Calculated properties

1. UAt<sub>4</sub> [C2/m]: r²SCAN+rVV10 unit cell volume 931.6 Å³, number of formula units Z 4, volume per atom 46.58 Å³
2. CrFe<sub>2</sub> [Fmmm]: PET-OMat-S (machine-learned potential) (remark: not the ground state) unit cell volume (Z = 4) 136.6 Å³
3. TiRu2Ga [P4/mmm]: PBEsol unit cell volume 54.62 Å³, number of atoms in the cell 4
4. MgAuAg<sub>3</sub> [Cmcm]: EAM (force field) (remark: doubtful: it relaxed to a cell whose proportions differ from the given one's by over 8%) unit cell volume (Z = 4) 355.4 Å³
5. Lu<sub>2</sub>CH<sub>2</sub> [I-4m2]: PET-OMat-S (machine-learned potential) unit cell volume 200.1 Å³, number of atoms in the cell 10
6. Na3MoO4Cl [P4/nmm]: r2SCAN unit cell volume 292.9 Å³, number of atoms in the cell 18
7. Sb<sub>2</sub>InP<sub>3</sub> [P-6m2]: MACE-MPA-0 (machine-learned potential) unit cell volume (Z = 1) 165.6 Å³, volume per atom 27.60 Å³
8. Sr<sub>3</sub>Ge<sub>4</sub>O<sub>5</sub>Se<sub>6</sub> [Cm]: r2SCAN unit cell volume (Z = 2) 887.4 Å³
9. LiBeSb [P6<sub>3</sub>mc]: r2SCAN unit cell volume (6 atoms) 101.8 Å³
10. SrAlGaS<sub>2</sub>Se<sub>2</sub> [Ama2]: PET-OMat-S (machine-learned potential) unit cell volume 730.6 Å³, number of atoms in the cell 28
11. AgScPt<sub>3</sub>O<sub>8</sub> [R3m]: MACE-MPA-0+D3(BJ) (machine-learned potential) unit cell volume (hexagonal axes, Z = 3) 487.3 Å³
12. Ru<sub>2</sub>Be<sub>2</sub>Al [I4/mmm]: r2SCAN unit cell volume (10 atoms) 113.2 Å³
13. Zr3MnAl3Si2 [P-62m]: r2SCAN unit cell volume (9 atoms) 151.4 Å³
14. KTaS<sub>3</sub> [Pm-3m]: PBEsol unit cell volume (5 atoms) 111.5 Å³
15. Cd<sub>2</sub>Re<sub>2</sub>O<sub>7</sub> [Fd-3m]: r²SCANh unit cell volume (Z = 8) 1060 Å³, volume per atom 12.05 Å³
16. Cr<sub>2</sub>Ru [P-3m1]: MACE-MPA-0 (machine-learned potential) unit cell volume 76.49 Å³, number of formula units Z 2, volume per atom 12.75 Å³